DFT results

1. MoON in P-6m2: G0W0 from r2SCAN G0W0 quasiparticle lifetime of electrons 2 eV above the Fermi level 4.6 fs, single-shot GW inelastic MFP of excited electrons at 2 eV 2.4 nm, single-shot GW inelastic MFP of excited electrons at 5 eV 1.0 nm, τh at 2 eV (G₀W₀) 12.2 fs, hole IMFP at 2 eV (G0W0) 5.4 nm
2. Hf2TlC in P63/mmc, start: r²SCAN: G0W0 from r2SCAN G0W0 quasiparticle lifetime of electrons 2 eV above the Fermi level 10.1 fs, single-shot GW inelastic MFP of excited electrons at 2 eV 6.5 nm, τh at 2 eV (G₀W₀) 7.4 fs, hole IMFP at 2 eV (G0W0) 2.7 nm, single-shot GW inelastic MFP of excited electrons at 5 eV 0.9 nm